r2SCAN+U gives Mo2MnCaO8 (I-4m2) a magnitude of the Mn quadrupole coupling constant of 31.7 MHz and a maximum manganese nuclear quadrupole resonance (NQR) frequency of 9.50 MHz. r2SCAN predicts that SnMoV4 (P4/mmm) has an unscreened free-electron (Drude) plasma energy of 2.55 eV, a minimum Drude plasma frequency over polarization directions of 1.46 eV, an energy of the lowest-lying plasmon of 20.15 eV, a solar absorptivity of the opaque material of 40 %, a visible light transmittance of a 10 nm film of 15 % and a hyperbolic bandwidth of 0.00 eV. PET-OMat-S (machine-learned potential) predicts that AlNiCo7Ta3 (P3m1) has a formation energy per atom of -0.25 eV per atom. r2SCAN+rVV10 predicts that PdPb2Br6 (P21/c) has a DOS effective mass md* of the conduction band of 4.5 mₑ, a CB effective density of states at room temperature of 2.4e+20 per cm³, an energy of the next conduction band above the lowest one of 0.00 eV, an effective mass of a hole (m*h) of 4.1 mₑ, a DOS effective mass m*_DOS (holes) of 6.7 mₑ and an effective valence band density of states (300 K) of 4.4e+20 per cm³. r2SCAN predicts that Be2MgP2 (P-3m1) has a Be–P nearest-neighbor distance of 2.21 Å and a Mg–P nearest-neighbor distance of 2.68 Å. r2SCAN gives Fe0.56Co0.25B0.14Zr0.05 glass (remark: a learned potential made the glass; this method failed its lab check) a phonon thermal conductivity at room temperature of 0.87 W/mK. r2SCAN gives Au2PdNiBa8(001) surface (P2/m) (top layer 2 Ba, then NiPd and, on the other side, top layer 2 Ba, then 2 Au) an avg. surface energy γs of 0.50 J m-2 and a mean direction-averaged surface stress (tensile positive) of 0.4 N/m. r2SCAN gives Rb2AlF5 (P4/mmm) a calculated min. direct gap of 7.19 eV.